Compound	Space group	Method	Result
AuScBrI3	P1	rVV10	unit-cell volume (Z = 1) 229.1 Å³
HfNb2CN2	C2/c	DFT-PBEsol	unit-cell volume 264.2 Å³; number of atoms in the cell 24
LiAl5S8	Pmma	DFT-r2SCAN	unit-cell volume 505.7 Å³; number of atoms in the cell 28
Sn3Ge8C	Pm	GFN1-xTB (tight binding)	unit-cell volume (Z = 1) 274.7 Å³
K2Eu2BiSb	P4mm	r2SCAN+rVV10	unit-cell volume 250.6 Å³; number of atoms in the cell 6; volume per atom 41.76 Å³
B2 MgAg	-	DFT-PBEsol	unit-cell volume (2 atoms) 35.37 Å³
Mn2Tl15S3	R-3m	r2SCAN+rVV10	unit-cell volume (hexagonal axes) 1593 Å³; number of formula units Z 3; volume per atom 26.55 Å³
SrMg4Ge3	P4/mmm	DFT-r2SCAN	unit-cell volume 180.1 Å³; number of atoms in the cell 8; volume per atom 22.51 Å³
SnSi7	I-42m	GFN1-xTB (tight binding)	unit-cell volume 366.6 Å³; number of formula units Z 2
CsLuC2O6	C2/c	DFT-r2SCAN	unit-cell volume 609.1 Å³; number of atoms in the cell 40
HfReBN	Cmcm	DFT-PBE	unit-cell volume (Z = 4) 175.0 Å³; volume per atom 10.94 Å³
Rb2NaCrF6	Fm-3m	r2SCAN+U	unit-cell volume 592.4 Å³; number of atoms in the cell 40; volume per atom 14.81 Å³
Y3AgGeS7	P63	DFT-HSE06	unit-cell volume (Z = 2) 498.2 Å³
Y2IrSi	Amm2	vdW-DF3-opt2	unit-cell volume (Z = 2) 172.4 Å³
PtGeSe	P2_13	r2SCAN+rVV10	unit-cell volume 220.2 Å³; number of atoms in the cell 12
TiOs2Sn	Fm-3m	DFT (LDA)	unit-cell volume (Z = 4) 242.8 Å³; volume per atom 15.18 Å³
Fe3AlB	Pm-3m	PET-OMat-S (machine-learned potential)	unit-cell volume 55.07 Å³; number of atoms in the cell 5
Ga2AlAs3	P3m1	DFT-PBEsol	unit-cell volume (Z = 1) 138.0 Å³; volume per atom 23.01 Å³
W2Co2Cu3Ni	Fmmm	DFT-PBEsol	unit-cell volume 384.0 Å³; number of formula units Z 4; volume per atom 12.00 Å³
ThV4O12	I4_1/acd	DFT-r2SCAN	unit-cell volume 2156 Å³; number of atoms in the cell 136
vanadium digermanide	Pnma	DFT-r2SCAN	unit-cell volume 182.1 Å³; number of atoms in the cell 12
9R-BaGeO3	R-3m	DFT-r2SCAN	unit-cell volume (hexagonal axes) 587.8 Å³; number of formula units Z 9
TiFeO3	Cmcm	DFT-PBEsol	unit-cell volume 190.2 Å³; number of formula units Z 4
Sn4Ge3Pb3	Imm2	MACE-MPA-0 (machine-learned potential)	unit-cell volume (Z = 2) 671.8 Å³; volume per atom 33.59 Å³
In2GaP3	P3m1	DFT-PBEsol	unit-cell volume 141.7 Å³; number of atoms in the cell 6
CaNb2O5	Pmmn	DFT-r2SCAN	unit-cell volume 219.6 Å³; number of atoms in the cell 16
Ra2AsI	R-3m	rev-vdW-DF2	unit-cell volume (hexagonal axes, Z = 3) 538.5 Å³
La2FeCo3	Cm	DFT-r2SCAN	unit-cell volume 205.6 Å³; number of formula units Z 2; volume per atom 17.13 Å³
RbNb4Cl11	Pmma	DFT-r2SCAN	unit-cell volume 761.3 Å³; number of formula units Z 2
Tl2Cd3Br8	R-3m	r2SCAN+rVV10	unit-cell volume (hexagonal axes, Z = 3) 1297 Å³
Cd2Be2SeTe3	P3m1	r2SCAN+rVV10	unit-cell volume 214.1 Å³; number of formula units Z 1
HfTeH2	P4/mmm	DFT-PBE	unit-cell volume 84.07 Å³; number of atoms in the cell 4